First-principles data

At the r²SCAN level, Br3 C1 Eu2 Li1 N2 (Fd3̄m) shows a cell volume of 3051 Å³ and a number of formula units Z of 16.
At the DFT-LDA level, AgCoB (P4/nmm) shows a volume of the unit cell of 65.02 Å³ and a number of atoms in the cell of 6.
According to GGA-PBEsol, Cs4SnGeCl12 (R-3m) has a unit-cell volume (hexagonal axes) of 1634 Å³ and a number of formula units Z of 3.
At the PET-MAD-S 1.6 (machine-learned potential) level, sodium hydride (Fm3̄m) shows a cell volume V of 109.5 Å³ and a number of atoms in the cell of 8.
According to r2SCAN+U+rVV10, Cs2CaMnI6 (P-3m1) has a cell volume of 421.8 Å³ and a number of formula units Z of 1.
According to DFT-LDA, Al1 In5 N6 (P31m) has a unit cell volume (Z = 1) of 168.8 Å³.
At the r2SCAN+rVV10 level, tin sesquioxide (Iba2) shows a cell volume (Z = 8) of 604.8 Å³.
According to GGA-PBEsol, Al4 Ni3 (C2/m) has a volume of the unit cell of 196.1 Å³ and a number of formula units Z of 2.
At the rev-vdW-DF2 level, Ba1 Bi1 O4 Sb1 (C2/m) shows a cell volume of 568.1 Å³ and a number of formula units Z of 4.
At the Stillinger-Weber (force field) level, Cd4 S1 Te5 Zn2 (P3m1) shows a unit cell volume (Z = 1) of 362.6 Å³.
According to r²SCAN, Ga1 Pd6 Te1 (P4/mmm) has a volume of the unit cell (8 atoms) of 125.4 Å³.
At the r²SCAN level, Au2 Ge2 Mg2 Sr1 (R3̄m) shows a conventional cell volume (hexagonal axes) of 458.6 Å³, a number of atoms in the cell of 21 and a volume per atom of 21.84 Å³.
At the r²SCAN level, barium monosilicide (P2₁2₁2₁) shows a cell volume V (Z = 8) of 501.8 Å³.
At the PET-OMAD-S+D3(BJ) (machine-learned potential) level, Mg2ZnHgTe4 (Pm) shows a unit cell volume of 247.9 Å³ and a number of formula units Z of 1.
At the vdW-DF3-opt2 level, Cu₂MnAl Heusler alloy shows a unit cell volume (16 atoms) of 204.0 Å³.
According to MS-B86bl, Ir3Ni (P4/mmm) has a volume of the unit cell (Z = 1) of 52.48 Å³ and a volume per atom of 13.12 Å³.
According to optB86b-vdW, C2 Ti1 V2 (R3̄m) has a cell volume V (hexagonal axes, Z = 3) of 158.1 Å³.
According to r²SCAN, Y4SbTe3 (Pm-3m) has a unit cell volume of 235.2 Å³ and a number of atoms in the cell of 8.
According to GGA-PBEsol, Ag4 Pd4 Pt1 (I4/mmm) has a unit cell volume (18 atoms) of 277.4 Å³ and a volume per atom of 15.41 Å³.
At the r²SCAN level, nickel monoaluminide (Pmmn) shows a cell volume V of 142.3 Å³, a number of atoms in the cell of 12 and a volume per atom of 11.86 Å³.
According to GGA-PBEsol, Hf1 Si4 Ti2 Zr1 (Pmmm) has a volume of the unit cell of 126.2 Å³, a number of formula units Z of 1 and a volume per atom of 15.77 Å³.
At the r²SCAN level, Ba3 In9 Pt2 (Immm) shows a volume of the conventional unit cell of 772.5 Å³ and a number of atoms in the cell of 28.
According to r2SCAN+rVV10, Ag1 Cl6 Rb1 Tc1 (P3̄1c) has a conventional cell volume of 535.0 Å³ and a number of atoms in the cell of 18.
At the GGA-PBEsol level, zircon-type hafnium silicate shows a cell volume V of 258.4 Å³ and a number of formula units Z of 4.
According to SevenNet-l3i5 (machine-learned potential), TiO2 (Fd-3m) has a volume of the unit cell (24 atoms) of 594.9 Å³.
According to r2SCAN+rVV10, manganese chromate (Cmcm) has a unit-cell volume of 283.7 Å³ and a number of atoms in the cell of 24.
According to HISS, Co3 Nb4 (P6/mmm) has a unit-cell volume (Z = 1) of 99.03 Å³.
According to r2SCAN+U, at 300 K with vibrations, perovskite YTiO₃ (Pnma) has a volume of the conventional unit cell of 235.4 Å³ and a number of atoms in the cell of 20.
At the revPBE level, rock-salt LaS (Fm-3m) shows a volume of the unit cell (8 atoms) of 207.0 Å³.
At the SevenNet-0+D3(BJ) (machine-learned potential) level, cubic lanthanum oxyfluoride (F4̄3m) shows a unit-cell volume (Z = 4) of 187.7 Å³ and a volume per atom of 15.64 Å³.
According to GGA-PBEsol, Ga12 Mn1 (Im3̄) has a conventional cell volume (26 atoms) of 414.9 Å³.
According to r²SCAN, Al6 Ca1 Pd1 (P4/mmm) has a cell volume V of 154.4 Å³ and a number of formula units Z of 1.